Simulation summary

According to r2SCAN, Ni<sub>4</sub>Pt<sub>3</sub> [Immm] has a magnetic moment per formula unit of 4.53 μB.
According to r2SCAN, FeBO<sub>3</sub> [P-31c] has a magnetic moment per formula unit of 0.00 μB.
At the r2SCAN level, SrSnC [Cmce] shows a magnetic moment per formula unit of 0.00 μB.
At the PBEsol level, Cd<sub>2</sub>Cr<sub>2</sub>C [P-3m1] (remark: the magnetic order is undecided) shows a magnetic moment per formula unit of 0.00 μB.
According to r2SCAN, CoZn3Fe8O16 [P-4m2] (remark: other calculations of this phase find no net moment) has a magnetic moment per formula unit of 36.93 μB.
According to r²SCAN+U, FeLaSrO<sub>4</sub> [I4mm] has a magnetic moment per formula unit of 0.00 μB.
According to HSEsol, Tl₂NaSbCl₆ [Fm3̄m] has a magnetic moment per formula unit of 0.00 μB.
At the r2SCAN level, Be<sub>2</sub>VMg [P2<sub>1</sub>/m] shows a magnetic moment per formula unit of 0.03 μB.
At the LDA level, CeAl4 [I4/mmm] shows a magnetic moment per formula unit of 0.57 μB.
According to r2SCAN, Co<sub>2</sub>V<sub>3</sub>SiO [Fd-3m] has a magnetic moment per formula unit of 4.00 μB.
At the PBE level, FeO<sub>2</sub>H [Pna2<sub>1</sub>] shows a magnetic moment per formula unit of 0.00 μB.
According to r2SCAN, Ni<sub>3</sub>Ag<sub>2</sub>CuO<sub>6</sub> [C2/m] (remark: another spin order may be lower) has a magnetic moment per formula unit of 3.00 μB.
According to r2SCAN, GeWO<sub>4</sub> [Cc] has a magnetic moment per formula unit of 0.00 μB.
According to r2SCAN, Sr4Sb2O [I4mm] has a magnetic moment per formula unit of 0.00 μB.
At the r2SCAN level, elpasolite Rb2NaAlF6 [Fm-3m] shows a magnetic moment per formula unit of 0.00 μB.
According to r²SCAN+U, FeCoMg<sub>14</sub>O<sub>16</sub> [Pmmm] has a magnetic moment per formula unit of 0.00 μB.
At the r2SCAN level, Ag<sub>2</sub>Se [C2/m] shows a magnetic moment per formula unit of 0.00 μB.
At the r2SCAN level, VTi<sub>3</sub>N<sub>5</sub> [Cm] shows a magnetic moment per formula unit of 0.00 μB.
At the PBE+U level, EuCo6Ge6 [Cmcm] (remark: another spin order may be lower) shows a magnetic moment per formula unit of 6.92 μB.
According to PBE, Rb2PtAs2 [Cmcm] has a magnetic moment per formula unit of 0.00 μB.
According to r2SCAN, WNb<sub>2</sub>TiC<sub>4</sub> [P3m1] has a magnetic moment per formula unit of 0.00 μB.
According to r²SCAN+rVV10, Rb<sub>4</sub>Cs<sub>2</sub>SbP [R-3m] has a magnetic moment per formula unit of 0.00 μB.
According to PBEsol, Al<sub>4</sub>Ni<sub>2</sub>LaSi [Immm] has a magnetic moment per formula unit of 0.00 μB.
At the r2SCAN level, Y4Sc3S8 [C2/m] shows a magnetic moment per formula unit of 0.00 μB.
At the r2SCAN level, SiOS<sub>3</sub> [P3<sub>1</sub>] shows a magnetic moment per formula unit of 0.00 μB.
According to HSEsol, CaAg2Te2 [P-3m1] has a magnetic moment per formula unit of 0.00 μB.
At the r2SCAN level, Co<sub>10</sub>Mn<sub>4</sub>VSi<sub>5</sub> [R-3m] shows a magnetic moment per formula unit of 23.0 μB.
At the r²SCAN+rVV10 level, Al<sub>2</sub>BeSe<sub>4</sub> [I-42m] shows a magnetic moment per formula unit of 0.00 μB.
At the r2SCAN level, InSrAsO [P6<sub>3</sub>mc] shows a magnetic moment per formula unit of 0.00 μB.
According to r²SCAN+rVV10, Tl2Zn3Se4 [Ibam] has a magnetic moment per formula unit of 0.00 μB.
At the r²SCAN+rVV10 level, Ca3Sb2O [Cmcm] shows a magnetic moment per formula unit of 0.00 μB.
According to r2SCAN, InCo<sub>3</sub>N [Pm-3m] has a magnetic moment per formula unit of 3.31 μB.